r²SCAN with HSE06 band edges gives antisite scandium on the nickel sublattice in cubic Ni2Sc2O7 (Fd-3m, no. 227) (remark: further charges may be stable) an unpaired electron number in the q = 0 state of 1 and an unpaired electron number in the q = -1 state of 0.00. r²SCAN predicts that rhombohedral neodymium(III) carbodiimide (R-3c, no. 167) has a modulus of rigidity of 16.4 GPa and a modulus of elasticity in tension of 46 GPa. r²SCAN+rVV10 predicts that triclinic BaCl4 (P-1, no. 2) has a mean atomic volume of 27.9 A^3/atom. r²SCAN predicts that tetragonal Sr2Fe2OS2H2 (I4/mmm, no. 139) (with the lattice vectors of Sr2Fe2OS2F2) has a mean NN distance of 2.350 Å and a mean distance d_avg of the 4 nearest atoms from the H site of 2.469 Å. r²SCAN gives monoclinic Ca3Ni2Ga4 (C2/m, no. 12) a DOS(E_F) of 0.48 per eV per atom. r²SCAN gives monoclinic AgZnGaTe3 (Cm, no. 8) a largest principal value of the r2SCAN BTE lattice thermal conductivity tensor at 300 K of 3.49 W/(m K). r²SCAN predicts that monoclinic Ta4BC (P2/m, no. 10) has a plasma frequency of 4.16 eV, a root-mean-square Fermi velocity of 4.35 ×10⁵ m/s, a ρ_0λ product of 13.2 ×10⁻¹⁶ Ω m², a minimum plasma frequency of 3.88 eV, a maximum plasma frequency of 4.63 eV and a ρλ product along the best axis of 10.5 ×10⁻¹⁶ Ω m². r²SCAN gives tetragonal Li14MgSi4 (I-42d, no. 122) an energy above the ground-state hull of 0.0 meV per atom, an E_coh of 2.51 eV per atom and a mass density of 1.28 g/cm3.